Crystal; Space group; Theory; Splitting of the top two valence bands [eV]
monoclinic C10H7BF2; P21/c; r2SCAN+rVV10; 0.00
monoclinic Ca4SbAsI2; P2/m; r2SCAN+rVV10; 0.12
cubic Mg2FeH6; Fm-3m; r2SCAN; 0.00
monoclinic CeHg3Se2F6; C2/m; r2SCAN+rVV10; 0.07
monoclinic C22H28N2O2S2; C2; r2SCAN+rVV10; 0.02
K2Ca4Si8O21; P-1; r2SCAN; 0.02
orthorhombic KLiY2Se4; Cmcm; r2SCAN+rVV10; 0.00
trigonal PbLa2Br2; P-3m1; r2SCAN+rVV10; 0.00
tetragonal Hf3Pd4Bi4; I-42m; r2SCAN; 0.00
monoclinic Nb2O2(Se2O5)(SeO3)2; Pc; r2SCAN; 0.13
monoclinic Cs2BeO2; P21/c; r2SCAN; 0.00
Sr4SbNTe; Cmcm; r2SCAN+rVV10; 0.00
triclinic C9H3BrOS2; P-1; r2SCAN+rVV10; 0.05
monoclinic Bi(TeO3)F; P21/m; r2SCAN; 0.00
orthorhombic RbK2NaCl4; Cmcm; r2SCAN+rVV10; 0.00
Ba2Ag2Te3; C2/m; r2SCAN+rVV10; 0.07
C11H18O3S2; C2; r2SCAN+rVV10; 0.01
orthorhombic Fr3H2F; Immm; r2SCAN+rVV10; 0.31
cubic TiTcFeSb; F-43m; r2SCAN; 0.00
monoclinic RaTi(PO4)2; C2/m; r2SCAN; 0.10
orthorhombic Ba2NdInS5; Cmc21; r2SCAN+rVV10; 0.00
orthorhombic TlSc2F7; Cmmm; r2SCAN; 1.37
orthorhombic CsMoSbO6; Ima2; r2SCAN; 0.05
orthorhombic Na2Ge2Se5; Pna21; r2SCAN+rVV10; 0.00